Simulation summary

When Y3Si5ON9 (Pbcm) is calculated with DFT-r2SCAN, the elastic modulus c44 is 117 GPa, the elastic modulus c55 is 119 GPa and the elastic modulus c66 is 112 GPa. When electrons in Cu2In2SeS3 (C2) is calculated with r²SCAN + SOC (remark: The undoped crystal's own electrons and holes change the coefficient by 10 μV/K or more up to 10¹⁸ per cm³ at 600 K and up to 10¹⁹ at 900 K, and the second set's often at heavier doping and lower temperature too. Those values hang on the gap, and on giving electrons and holes the same relaxation time. r2SCAN usually makes a gap too narrow. HSE06 gives these bands a gap of 1.09 eV), the peak relaxation-time-normalized power factor at room temperature is 0.98 ×10¹⁰ W/(m K² s), the peak relaxation-time-normalized power factor at 600 K is 2.8 ×10¹⁰ W/(m K² s) and the peak relaxation-time-normalized power factor at 900 K is 5.5 ×10¹⁰ W/(m K² s). We ran DFT-r2SCAN on V3W2Cr4 (P-3m1) and found that its tungsten electric field gradient (V_zz) is 1.11 ×10²¹ V/m² and its W-site field-gradient asymmetry parameter is 0.00. When substitutional zirconium on the lanthanum site (ZrLa) in orthorhombic La2TiO5 (Wyckoff 4c, x = 0.14, y = 0.25, z = 0.56, in the chemical potential limit that most favors the defect) is calculated with r²SCAN with HSE06 band edges (remark: further charges may be stable), the formation energy E_f of the defect with charge +1 for a Fermi level at the top of the valence band is -2.94 eV. We ran DFT-r2SCAN on HfNi6Ge4 (P-6m2) and found that its elastic shear modulus is 62 GPa and its modulus of elasticity is 166 GPa. When magnesium germanium nitride (MgGeN2) (I-42d) (for T = 300 K) is calculated with DFT-r2SCAN, the a-axis lattice thermal conductivity is 66 W/m-K, the phonon thermal conductivity along b is 66 W/m-K and the lattice thermal conductivity κ_l in the c direction is 71 W/m-K. When Na2BiGaBr6 (R3) is calculated with r²SCAN+rVV10, the splitting of the top two valence bands is 1.37 eV. We ran DFT-r2SCAN on Sr2Rh4ZnGe3 (P-4m2) and found that its strontium electric field gradient (V_zz) is -0.80 ×10²¹ V/m², its Sr-site field-gradient asymmetry parameter is 0.66, its modulus of the strontium nuclear quadrupole coupling e²Qq/h is 5.89 MHz, its highest pure quadrupole resonance frequency of strontium is 0.947 MHz, its zinc electric field gradient (V_zz) is 1.49 ×10²¹ V/m² and its Zn-site field-gradient asymmetry parameter is 0.00. When the cubic Rb2O(111)/tetragonal ZnSiAs2(110) heterointerface is calculated with r²SCAN+rVV10 with HSE06 band edges, the valence-band edge of Rb2O above that of ZnSiAs2 is 0.31 eV and the conduction-band edge of Rb2O above that of ZnSiAs2 is 1.36 eV. When the (110) surface of L21 Fe2NbAl (NSP calculation) is calculated with DFT-r2SCAN, the work function Φ is 4.50 eV. We ran r²SCAN+U shifted to the HSE06 gap on V2(PO4)(P2O7) (P-1) and found that its computed absorption onset energy minus bandgap is 0.01 eV, its photon energy hν at the 10 per micron onset of direct absorption is 1.42 eV and its maximum theoretical PV efficiency for a 0.5-micrometer-thick absorber (direct absorption only) is 28.7 %. We ran DFT-r2SCAN on WFe2Ir (P4/mmm) and found that its net spin moment is 0.00 μ_B/atom.